DFT results

| formula | symmetry | system | theory | result | observed |
|---|---|---|---|---|---|
| lanthanum iridium germanide LaIrGe | #194 | - | r2SCAN | energy above hull 33 meV/atom; cohesive energy 5.89 eV/atom; states at Fermi level 0.72 per eV per atom; unenhanced Sommerfeld coefficient 5.10 mJ/(mol K²); density 9.92 g/cm³; formation energy with spin-orbit coupling -0.910 eV/atom | - |
| iron diselenide (FeSe2) | #64 | - | r2SCAN+rVV10 | energy above hull 100 meV/atom; cohesive energy 3.68 eV/atom; states at Fermi level 0.62 per eV per atom; unenhanced Sommerfeld coefficient 4.35 mJ/(mol K²); density 5.97 g/cm³ | FeSe2 (ferroselite, Pnnm): density 7.134 g/cm³ (298 K, X-ray cell volume) |
| langasite-type Sr3Fe3SbSi2O14 | - | - | r2SCAN+U | isochoric heat capacity (50 K) 85 J/(mol K); isochoric heat capacity (100 K) 196 J/(mol K); isochoric heat capacity (200 K) 336 J/(mol K); isochoric heat capacity (298 K) 421 J/(mol K); isochoric heat capacity (600 K) 520 J/(mol K); isochoric heat capacity (1000 K) 552 J/(mol K) | - |
| barium copper fluoride BaCu4F12 | #229 | - | r2SCAN | energy above hull 50 meV/atom; cohesive energy 3.82 eV/atom; states at Fermi level 0.10 per eV per atom; unenhanced Sommerfeld coefficient 3.9 mJ/(mol K²); density 4.39 g/cm³ | - |
| barium cobalt gold nitride Ba2CoAuN | #123 | at 3 GPa | PBEsol+DMFT | electronic heat capacity coefficient γ 15.210 mJ/(mol K²) | - |
| HfTa4WN6 | P3 | - | a learned potential, harmonic, at constant volume, without any electrons' part, on a structure that the potential relaxed and DFT didn't | harmonic heat capacity at 298 K by a learned potential 216 J/(mol K) | - |
| manganese cobalt aluminum germanide Mn4Co8Al3Ge | #166 | - | r2SCAN | energy above hull 3 meV/atom; cohesive energy 4.43 eV/atom; states at Fermi level 0.42 per eV per atom; unenhanced Sommerfeld coefficient 15.8 mJ/(mol K²); density 7.71 g/cm³ | - |
| intermetallic CaNb2Al4 | #139 | - | r2SCAN | energy above hull 72 meV/atom; cohesive energy 4.51 eV/atom; states at Fermi level 0.77 per eV per atom; unenhanced Sommerfeld coefficient 12.74 mJ/(mol K²); density 4.21 g/cm³ | - |
| Cr2B3 | Cmcm | - | PBEsol+DMFT | electronic heat capacity coefficient γ 10.560 mJ/(mol K²) | - |
| intermetallic NbCo5 | #65 | - | PBEsol+DMFT | electronic heat capacity coefficient γ 58.644 mJ/(mol K²) | - |
| titanium copper phosphide TiCu2P | #141 | - | r2SCAN | energy above hull 27 meV/atom; cohesive energy 4.60 eV/atom; states at Fermi level 0.50 per eV per atom; unenhanced Sommerfeld coefficient 4.68 mJ/(mol K²); density 6.73 g/cm³ | - |
| intermetallic Ba3ZnSn3 | #12 | - | r2SCAN | energy above hull 43 meV/atom; cohesive energy 3.19 eV/atom; states at Fermi level 0.13 per eV per atom; unenhanced Sommerfeld coefficient 2.17 mJ/(mol K²); density 5.61 g/cm³; formation energy with spin-orbit coupling -0.715 eV/atom | - |